Calculated properties

formula, symmetry, functional, result
YAgHg2F8, I422, r2SCAN, electron mass m* in the basal (ab) plane 0.52 m_e; electron effective mass along [001] 0.53 m_e
BiAsSe3, R3m, r²SCAN+rVV10, electron mass m* in the basal (ab) plane 0.19 m_e; electron effective mass along [001] 0.52 m_e
Na2Ag2CaBr6, C2/m, r²SCAN+rVV10, electron mass 17° off the ab-plane normal 0.31 m_e; conduction-band effective mass along b 0.32 m_e; electron effective mass at 17° from the a axis 0.34 m_e
Zn2PI, I-42d, r²SCAN+rVV10, electron mass m* in the basal (ab) plane 0.18 m_e; electron effective mass along [001] 0.22 m_e
MgTi2O5, C2/c, r2SCAN, effective electron mass at 15° to the c direction 1.4 m_e; conduction-band effective mass along b 4.9 m_e; m_e* at 15° from the (100) plane normal 5.2 m_e
KMnICl2, P21/m, r²SCAN+U+rVV10, conduction-band effective mass along b 3.7 m_e; m_e* at 7° from the (100) plane normal 13 m_e; effective electron mass at 7° to the c direction 16 m_e
CsAu(N3)4, C2/c, r2SCAN, effective electron mass at 8° to the [10−1] direction 2.3 m_e; conduction-band effective mass along b 6.5 m_e; effective electron mass at 20° to the [101] direction 18 m_e
NbOI2Br, C2, r²SCAN+rVV10, effective electron mass at 5° to the c direction 2.8 m_e; conduction-band effective mass along b 6.8 m_e; m_e* at 5° from the (100) plane normal 35 m_e
K2PbSnBr6, R3, r²SCAN+rVV10, electron mass m* in the basal (ab) plane 0.93 m_e; electron effective mass along [001] 0.64 m_e
K2SeBr2Cl4, I4/mmm, r²SCAN+rVV10, electron mass m* in the basal (ab) plane 0.53 m_e; electron effective mass along [001] 0.35 m_e
La2Ta3O8S2, Pnnm, r2SCAN, electron mass parallel to the a-axis 1.8 m_e; electron effective mass along [001] 3.6 m_e
Cs2K2ZnSb2, R-3m, r²SCAN+rVV10, electron mass m* in the basal (ab) plane 0.28 m_e; electron effective mass along [001] 0.30 m_e
Ba2As3O6Br, P21/m, r2SCAN, conduction-band effective mass along b 1.1 m_e; effective electron mass at 18° to the [10−1] direction 2.4 m_e; effective mass of electrons in the [101] direction 2.7 m_e
CsPdUS3, Cmcm, r²SCAN+rVV10, electron mass parallel to the a-axis 2.6 m_e; electron effective mass along [001] 27 m_e; conduction-band effective mass along b 41 m_e
Rb5GeP3, Pnma, r²SCAN+rVV10, conduction-band effective mass along b 0.94 m_e; electron mass parallel to the a-axis 0.94 m_e; electron effective mass along [001] 2.1 m_e
Sr6N3H2Br, P-3m1, r2SCAN, electron mass m* in the basal (ab) plane 0.80 m_e; electron effective mass along [001] 1.6 m_e
Bi7Nb3O18, P1, r2SCAN, conduction-band effective mass along b 0.88 m_e
Rb2NdPuTe4, P2/m, r²SCAN+rVV10, conduction-band effective mass along b 6.0 m_e; m_e* at 7° from the (100) plane normal 41 m_e
Ba11Os4O24, I41/a, r2SCAN, electron mass m* in the basal (ab) plane 15 m_e; electron effective mass along [001] 11 m_e
Ba3CdRe2O9, P-3m1, r2SCAN, electron mass m* in the basal (ab) plane 1.4 m_e; electron effective mass along [001] 3.3 m_e
NaTl2F7, R-3m, r2SCAN, electron mass m* in the basal (ab) plane 0.48 m_e; electron effective mass along [001] 0.56 m_e
Li2Ba2PuO6, R-3m, r2SCAN, electron mass m* in the basal (ab) plane 27 m_e
Li4US4, C2/m, r2SCAN, conduction-band effective mass along b 5.6 m_e; m_e* at 11° from the (100) plane normal 16 m_e
Ti11O14, P-1, r²SCAN+U, effective mass of electrons in the [1−10] direction 0.35 m_e; effective electron mass at 4° to the [110] direction 33 m_e
Cs2Th(NO3)6, P21/c, r2SCAN, m_e* at 15° from the (100) plane normal 17 m_e; conduction-band effective mass along b 22 m_e
Tl2Co3Br8, C2/m, r²SCAN+U+rVV10, effective electron mass at 21° to the c direction 19 m_e
Rb3Dy2TmTe6, C2/m, r²SCAN+rVV10, conduction-band effective mass along b 0.41 m_e; electron mass parallel to the a-axis 0.41 m_e; electron effective mass perpendicular to the ab plane 0.71 m_e
Ca3ZnON2, P4/mmm, r2SCAN, electron mass m* in the basal (ab) plane 0.82 m_e; electron effective mass along [001] 3.2 m_e
Bi3TiTaO9, P21, r2SCAN, conduction-band effective mass along b 0.74 m_e; electron mass parallel to the a-axis 1.1 m_e
Rb2YGaSi4O12, C2/c, r2SCAN, effective electron mass at 13° to the c direction 0.51 m_e; conduction-band effective mass along b 0.56 m_e; m_e* at 13° from the (100) plane normal 0.59 m_e
K5AuO2Te, P4/mmm, r²SCAN+rVV10, electron mass m* in the basal (ab) plane 0.80 m_e; electron effective mass along [001] 1.6 m_e
GdYAg2Se4, Cmm2, r2SCAN, electron effective mass along [001] 0.37 m_e; electron mass parallel to the a-axis 0.44 m_e; conduction-band effective mass along b 0.45 m_e